{"formula": "Sc6O5N", "sg": "C2/m, #12", "xc": "DFT (r2SCAN)", "elastic stiffness C44 [GPa]": 143, "elastic stiffness C55 [GPa]": 141, "elastic stiffness C66 [GPa]": 122, "elastic stiffness C15 [GPa]": -26.6, "elastic stiffness C25 [GPa]": 25.7, "elastic stiffness C35 [GPa]": 0.7}
{"formula": "YFe2O4", "sg": "P-1", "xc": "r2SCAN+U", "elastic stiffness C45 [GPa]": -2.9, "elastic stiffness C46 [GPa]": 0.8, "elastic stiffness C56 [GPa]": -6.3}